First-principles data

crystal; symmetry; system; functional; remark; result
TiNi2Pt; Fm-3m, #225; -; GGA-PBEsol; -; volume per atom 13 Å3/atom
ZrLi(100) slab; P4/nmm, #129; d_slab = 6.0 Å; GGA-PBEsol; -; DOS near EF (about ±0.2 eV) 1.164 states/eV per atom
BGaP2; P-4m2, #115; -; GGA-PBEsol; -; "Hill-averaged shear modulus GH 83.90 GPa; aggregate Young's modulus Y (VRH) 203.2 GPa; elastic stiffness constant C11 234.7 GPa; elastic stiffness constant C12 34.73 GPa; elastic stiffness constant C13 72.47 GPa"
KO3Br; R3m; -; SCAN; -; average electron effective mass 0.66 mₑ
ordered W0.6Mo0.4; Fmmm, #69; -; LDA; -; theoretical E_gap 0.0 eV
Sr4Ti3O10; I4/mmm; -; r2SCAN+rVV10; -; volume per atom 13 Å3/atom
Y3PtTeI2; R3m; -; r2SCAN+rVV10; -; formation enthalpy -1.5 eV/atom
rock-salt SnAs; Fm-3m, #225; -; GGA-PBEsol; -; elastic stiffness constant C11 166.6 GPa
zinc-blende InN; -; +3% [110] uniaxial strain, lateral dimensions fixed; GGA-PBEsol; -; min. optical phonon freq. at Γ (imag. as negative) 426.5 1/cm
LiTiCl3; P6322; -; r2SCAN+U; the magnetic order is undecided; total magnetic moment per atom 0.0 Bohr magnetons per atom
Pb2SnS2Se; I4/mmm; +0.75% biaxial strain in the (001) plane; PET-OMat-S (machine-learned potential); -; "E_strain 1.196 meV atom⁻¹; average in-plane stress (tensile positive) 0.918 GPa"
InSn4; Cmmm, #65; wavelength: 532, thickness: 10; GGA-PBEsol; -; "CIELAB yellow-blue coordinate b* -2; metric chroma (C*) 2; solar absorptance of a flat surface 13 %; visible light transmission (VLT) at 10 nm film thickness 12 %; hyperbolic bandwidth 0.00 eV; difference in %R between polarizations (λ = 532 nm) 5 points"